Calculated properties

| formula | symmetry | functional | result |
|---|---|---|---|
| trigonal Ba$_3$TaTi$_2$O$_9$ | P$\bar{3}$m1, #164 | DFT-r2SCAN | conventional cell volume (Z = 1) 197.5 Å³ |
| monoclinic Cs$_4$PdPtNi$_2$H$_{12}$ | C2/m, #12 | DFT-r2SCAN | conventional cell volume 676.6 Å³; number of atoms in the cell 40 |